{"formula": "glassy InGaZnO₄", "case": "Hf_In center, mean over sites, Fermi level at the valence band's top, against hcp Hf and tetragonal In", "xc": "r²SCAN", "remark": "the same calculation in HSE06 failed its lab check; a learned potential made the glass", "E_form for charge state +1 [eV]": -6.89}